Calculated properties

Compound, Space group, System, Theory, Remark, Result
Al2GeO4, No. 40, hole carriers, r²SCAN + SOC, -, Seebeck coefficient at 300 K (doping 1e+18 per cm³) 696 μV/K; Seebeck coefficient at 300 K (doping 1e+19 per cm³) 498 μV/K; Seebeck coefficient at 300 K (doping 1e+20 per cm³) 302 μV/K; Seebeck coefficient at 300 K (doping 1e+21 per cm³) 121 μV/K
Sn2Ni2NbSc, No. 160, electron carriers, r²SCAN + SOC, "The undoped crystal's own electrons and holes change the coefficient by 10 μV/K or more up to 10¹⁹ per cm³ at 600 K and up to 10²⁰ at 900 K, and the second set's often at heavier doping and lower temperature too. Those values hang on the gap, and on giving electrons and holes the same relaxation time. HSE06 gives these bands a gap of 0.60 eV", Seebeck coefficient at 300 K (doping 1e+18 per cm³) -624 μV/K; Seebeck coefficient at 300 K (doping 1e+19 per cm³) -425 μV/K; Seebeck coefficient at 300 K (doping 1e+20 per cm³) -230 μV/K; Seebeck coefficient at 300 K (doping 1e+21 per cm³) -70 μV/K
Zn2CaF6, No. 12, electron carriers, HSE06 + SOC, -, Seebeck coefficient at 300 K (doping 1e+18 per cm³) -416 μV/K; Seebeck coefficient at 300 K (doping 1e+19 per cm³) -224 μV/K; Seebeck coefficient at 300 K (doping 1e+20 per cm³) -75 μV/K
Ga5As2PS3, Pmm2, holes, r²SCAN + SOC, -, Seebeck coefficient at 300 K (doping 1e+18 per cm³) 488 μV/K; Seebeck coefficient at 300 K (doping 1e+19 per cm³) 292 μV/K; Seebeck coefficient at 300 K (doping 1e+20 per cm³) 128 μV/K; Seebeck coefficient at 300 K (doping 1e+21 per cm³) 51 μV/K